Simulation summary

1. Bi2SeS2 in Pnma: DFT-HSE06 theoretical lowest direct bandgap 1.63 eV
2. RhIn2 in Fm-3m: DFT-PBEsol density of states N(E) averaged over approximately E_F ± 0.2 eV 0.509 states/eV per atom, average electron speed at the Fermi level 8.560 10⁵ m/s, modulus of rigidity (Hill average) 31.93 GPa, Hill-averaged Young's modulus 87.26 GPa, elastic stiffness c11 151.2 GPa, elastic stiffness c12 87.67 GPa
3. Ca2ZnSn3 in P63/mmc: DFT-r2SCAN principal EFG component V_zz at the Ca site 0.73 ×10²¹ V/m², Ca-site field-gradient asymmetry parameter 0.00, magnitude of C_Q(Ca) 0.719 MHz, frequency of the uppermost Ca NQR line 0.154 MHz, principal EFG component V_zz at the Zn site 8.91 ×10²¹ V/m², Zn-site field-gradient asymmetry parameter 0.00
4. Mn2OF3 in Imma: r2SCAN+U and HSE06 low-frequency dielectric constant 11